Calculated properties

Crystal  Functional  Remark  Result
Ag3In with 5/15 substitution of Ag atoms by Fe  DFT (r2SCAN)  it fails the test of stability  volume change on forming from the elements -5.41 %; heat of formation 0.1000 eV/atom; energy above competing phases 0.1415 eV/atom
NiBi3 with 7/24 substitution of Bi atoms by Ga  DFT (r2SCAN)  it fails the test of stability  volume change on forming from the elements -0.453 %; heat of formation -0.00293 eV/atom; energy above competing phases 0.18 eV/atom
PdSb(s)  DFT (r2SCAN)  -  volume change on forming from the elements -11.33 %; heat of formation -84.16 kJ/mol; energy above competing phases -6.58 kJ/mol; Young's modulus 92.500 GPa; bulk modulus 114.8 GPa; shear modulus 33.8 GPa
AuSn4 with Pt substituted for 2 of the 4 Au atoms and In for 2 of the 16 Sn atoms  DFT (r2SCAN)  -  volume change on forming from the elements -2.45 %; heat of formation -0.2105 eV/atom; energy above competing phases 0.0226 eV/atom
Au5Sn with 4/20 substitution of Au atoms by Fe  DFT (r2SCAN)  it fails the test of stability  volume change on forming from the elements -3.07 %; heat of formation 0.0364 eV/atom; energy above competing phases 0.101 eV/atom
PdSn4  DFT (r2SCAN)  -  volume change on forming from the elements -3.63 %; heat of formation -121.0 kJ/mol; energy above competing phases 0.305 kJ/mol
CuSn with 3/10 substitution of Sn atoms by Al  DFT (r2SCAN)  it fails the test of stability  volume change on forming from the elements -1.71 %; heat of formation -0.0404 eV/atom; energy above competing phases 0.0885 eV/atom
CuBi with Pt substituted for 1 of the 12 Cu atoms and Al for 1 of the 12 Bi atoms  DFT (r2SCAN)  it fails the test of stability  volume change on forming from the elements -4.87 %; heat of formation 0.0507 eV/atom; energy above competing phases 0.1431 eV/atom
Ni3Sn(s)  DFT (r2SCAN)  -  volume change on forming from the elements -15.2 %; heat of formation -61.2 kJ/mol; energy above competing phases 2.92 kJ/mol
AuIn2 with Ga on 2 of 14 In sites  DFT (r2SCAN)  -  volume change on forming from the elements 1.24 %; heat of formation -0.287 eV/atom; energy above competing phases 0.012 eV/atom
AuSb2(s)  DFT (r2SCAN)  -  volume change on forming from the elements -5.36 %; heat of formation -17.31 kJ/mol; energy above competing phases -17.4 kJ/mol
Pd8Al21 with Co substituted for 5 of the 16 Pd atoms and Ga for 21 of the 42 Al atoms  DFT (r2SCAN)  it fails the test of stability  volume change on forming from the elements -9.41 %; heat of formation -0.416 eV/atom; energy above competing phases 0.059 eV/atom
Ni3In7 with Pb on 7 of 14 In sites  DFT (r2SCAN)  it fails the test of stability  volume change on forming from the elements -8.79 %; heat of formation 0.00999 eV/atom; energy above competing phases 0.16 eV/atom
Cu3Sb with Ni substituted for 4 of the 18 Cu atoms and Al for 1 of the 6 Sb atoms  DFT (r2SCAN)  -  volume change on forming from the elements -13.3 %; heat of formation -0.00484 eV/atom; energy above competing phases 0.12 eV/atom
FeSn2 with Cu substituted for 4 of the 8 Fe atoms and Pb for 8 of the 16 Sn atoms  DFT (r2SCAN)  it fails the test of stability  volume change on forming from the elements -7.47 %; heat of formation 0.150 eV/atom; energy above competing phases 0.17 eV/atom
Au5Zn8(s)  DFT (r2SCAN)  -  volume change on forming from the elements -0.95 %; heat of formation -230.6 kJ/mol; energy above competing phases 22.4 kJ/mol
Ni3Al4 with Cu on 2 of 24 Ni sites and Bi on 13 of 32 Al sites  DFT (r2SCAN)  it fails the test of stability  volume change on forming from the elements -7.66 %; heat of formation -0.221 eV/atom; energy above competing phases 0.25 eV/atom
Cu6Sn5 with Ag on 6 of 12 Cu sites and In on 5 of 10 Sn sites  DFT (r2SCAN)  -  volume change on forming from the elements -2.31 %; heat of formation -0.0244 eV/atom; energy above competing phases 0.027 eV/atom
CuSn with 5/10 substitution of Cu atoms by Pt  DFT (r2SCAN)  -  volume change on forming from the elements -4.72 %; heat of formation -0.383 eV/atom; energy above competing phases 0.0079 eV/atom
CuSn with 2/10 substitution of Sn atoms by Ga  DFT (r2SCAN)  -  volume change on forming from the elements -4.33 %; heat of formation -0.0377 eV/atom; energy above competing phases 0.029 eV/atom
CuAl with 3/10 substitution of Al atoms by Ga  DFT (r2SCAN)  -  volume change on forming from the elements -3.20 %; heat of formation -0.198 eV/atom; energy above competing phases 0.0023 eV/atom
AgIn with 2/10 substitution of In atoms by Pb  DFT (r2SCAN)  it fails the test of stability  volume change on forming from the elements -2.03 %; heat of formation 0.0337 eV/atom; energy above competing phases 0.080 eV/atom
Pt2Al with Pd on 5 of 16 Pt sites and Zn on 4 of 8 Al sites  DFT (r2SCAN)  -  volume change on forming from the elements -4.29 %; heat of formation -0.692 eV/atom; energy above competing phases 0.0070 eV/atom
NiIn with 1/12 substitution of Ni atoms by Au  DFT (r2SCAN)  -  volume change on forming from the elements -6.52 %; heat of formation -0.2189 eV/atom; energy above competing phases 0.0060 eV/atom